Simulation summary

crystal, space group, functional, wavenumber of the highest-lying longitudinal polar phonon [1/cm]
BaCu2(PO4)2, P-1, r²SCAN and HSE06, 1181
Zn4TeSe3, R3m, r²SCAN and r²SCAN+rVV10, 246
BaSe3, P-42_1m, r²SCAN and r²SCAN+rVV10, 254
MgSeO3·2H2O, P2_1/c, DFT-r2SCAN, 3620